* Ho2(BF4)3F3 (C2): HSE06 hybrid DFT (remark: 4f moments left out) M$_{tot}$ per f.u. 0.00 Bohr magnetons
* orthorhombic TaTiCo$_6$ (#25): BEEF-vdW (remark: another spin order may be lower) magnetic moment 5.59 μB/formula unit
* monoclinic LiNi$_2$MnO$_6$ (#5): r2SCAN+U net moment per formula unit 0.00 μB
* RbK4Pu3O12 (Im-3m): r2SCAN meta-GGA net magnetic moment 3.0 μB/formula unit
* monoclinic Pt$_5$Se$_8$ (#12): r2SCAN meta-GGA total magnetization 0.00 μB per formula unit
* C10H12CuN8O (P-1): r2SCAN+rVV10 total magnetization 0.00 μB per formula unit
* trigonal LaZrRe$_4$ (#164): DFT (PBE) net moment per formula unit 0.00 μB
* tetragonal LiCu$_2$TaTe$_4$ (#111): HSE06 hybrid DFT M$_{tot}$ per f.u. 0.00 Bohr magnetons